DFT results

Task: estimate the r2SCAN+rVV10 result for bilayer InTeI.
Answer: work of separation 0.200 J/m², shear stiffness 8.92 GPa/nm and gap between the layers' outermost nuclei 2.39 Å

Task: estimate the r2SCAN+rVV10 result for PdCoO2(01-12) covered by HoRh(110).
Answer: work of separation 3.01 J/m², shortest distance across 2.17 Å and contact potential -1.39 eV

Q: What does r2SCAN+rVV10 give for Ga2AsP(100) [zincblende (110)] covered by Sb2Te(0001), coincidence cell 2 (remark: this method failed a lab check: work of separation)?
A: The work of separation is 0.446 J/m².

Task: estimate the r2SCAN+rVV10 result for MnF2(101) covered by SrZnO2(001).
Answer: work of separation 1.45 J/m², shortest distance across 1.99 Å and interface dipole -0.671 eV

Task: estimate the r2SCAN+rVV10 result for I-42d AgGaTe2(110) on P21/m HfS3(001).
Answer: work of separation 0.207 J/m², shortest distance across 3.59 Å and interface dipole 0.0266 eV

Q: What does r2SCAN+rVV10 give for ZrAl3(001) covered by Al(100)?
A: The work of separation is 3.21 J/m², the shortest distance across is 2.91 Å and the contact potential is 0.0585 eV.

Task: estimate the r2SCAN+rVV10 result for cubic ZnS(100) covered by t-HfO2(100).
Answer: work of separation 1.16 J/m², shortest distance across 1.96 Å and interface dipole -0.89 eV

Q: What does r2SCAN+rVV10 give for Pbam Y4C5(110) on C2/c ZnSiO3(110) (remark: this method failed a lab check: work of separation)?
A: The work of separation is 1.73 J/m².